We ran self-consistent phonons (a learned potential corrected by r²SCAN, on DFT's structure as the potential relaxed it when warm) on LiAgBr2 [P4/mmm] (temperature: 300) and found that its lowest static mode wavenumber in the superlattice at 300 K from SCPH using an r2SCAN-corrected machine-learned force field is 25 cm-1, its lowest cell-doubling ω_static (SCPH, 300 K, r2SCAN-corrected MLP) is 27 cm-1, its static frequency of the lowest-lying zone-centre optic mode at 300 K by SCPH with an interatomic potential corrected to the r2SCAN level is 42 cm-1, its lowest optical phonon frequency at q = 0 in the static limit, if the mode is polar, at 300 K from SCPH with a machine-learned potential corrected to r2SCAN is 42 cm-1, its degree of anharmonicity σ at 300 K from SCPH, as relaxed with a machine-learning potential corrected to r²SCAN is 0.53 and its SCPH phonon free energy at 300 K using a machine-learned potential corrected to r2SCAN is -65.0 meV per atom.